Crystal  Space group  Theory  Absolute c-axis piezoelectric strain coefficient d_33 [pC/N]
Ba4Lu6O13  Iba2  r2SCAN, for one domain at 0 K  0.4